Calculated properties

| formula | space group | method | result |
|---|---|---|---|
| BaISe | Immm | HSE | calculated band gap 3.08 eV |
| Zr2Cu2P3 | C2/m | r²SCAN | absorptive part of the interband relative permittivity at 3 eV 16; absorptive part of the interband relative permittivity at 5 eV 9.9 |